Computed values

Calculations on ScTiPt2In (P4_2/mnm) with r²SCAN yield a total spin moment of 0.00 μB/formula unit.
Calculations on Cd3SiO5 (P4/nmm) with r²SCAN yield a total spin moment of 0.00 μB/formula unit.
Calculations on kesterite-type Cu2ZnSnS4 with r²SCAN yield a total spin moment of 0.00 μB/formula unit.
Calculations on CsBaAsSe4 (Pnma) with r2SCAN+rVV10 yield a total spin moment of 0.00 μB/formula unit.
Calculations on AcPt2Be2C (I4/mmm) with PBEsol yield a total spin moment of 0.00 μB/formula unit.
With r²SCAN, we obtain for Sc(HF2)F2 (C2/m) a total spin moment of 0.00 μB/formula unit.
Calculations on SrCaTe2 (R-3m) with r²SCAN yield a total spin moment of 0.00 μB/formula unit.
With r²SCAN, we obtain for CaNd8S9F8 (I4mm) (remark: 4f moments left out) a total spin moment of 0.00 μB/formula unit.
With r²SCAN, we obtain for La3TiAs5 (P6_3/mcm) a total spin moment of 0.00 μB/formula unit.
With r2SCANh, we obtain for LiCaN (F-43m) a total spin moment of 0.00 μB/formula unit.
With PBEsol, we obtain for Fe2Ru3Ni3 (Pmmm) (remark: another spin order may be lower) a total spin moment of 6.19 μB/formula unit.
With r2SCAN+rVV10, we obtain for CaGeTe2 (Pm) a total spin moment of 0.00 μB/formula unit.
With PBEsol, we obtain for Ti3Ta2N6 (C2/m) a total spin moment of 0.00 μB/formula unit.
Calculations on MnCoNiGe (P2_1/m) with r²SCAN yield a total spin moment of 5.45 μB/formula unit.
With HSE06, we obtain for Cu3PoS3Cl (R3m) a total spin moment of 0.00 μB/formula unit.
Calculations on GeAt2 (P-3m1) with r2SCAN+rVV10 yield a total spin moment of 0.00 μB/formula unit.
With r2SCAN+rVV10, we obtain for NaYS2 (R-3m) a total spin moment of 0.00 μB/formula unit.
With r²SCAN, we obtain for Nb4MoBeSi2 (I4/mcm) a total spin moment of 0.00 μB/formula unit.
Calculations on Co2NiPd (P4/nmm) with HSE06 yield a total spin moment of 4.84 μB/formula unit.
Calculations on Sr6La4Zn3Ru2O20 (P1) with r²SCAN yield a total spin moment of 0.00 μB/formula unit.
Calculations on MgGa3 (I4/mmm) with PBE yield a total spin moment of 0.00 μB/formula unit.
Calculations on Zr2PbN (P63/mmc) with r2SCAN+rVV10 yield a total spin moment of 0.00 μB/formula unit.
Calculations on IrSbSe4 (P2_1/m) with r2SCAN+rVV10 yield a total spin moment of 0.00 μB/formula unit.
Calculations on CsI (P6_3/mmc) with PBE yield a total spin moment of 0.00 μB/formula unit.